DFT results

| compound | space group | case | functional | cubic anharmonicity of the forces at classical thermal amplitudes as a percentage of the harmonic term | four-phonon percentage of the total scattering rate of heat-carrying phonons | coherence contribution to lattice thermal conductivity in percent |
|---|---|---|---|---|---|---|
| InLa3S6 | P2_12_12 | temp. 300 K | r²SCAN | 18 | 5 | 20 |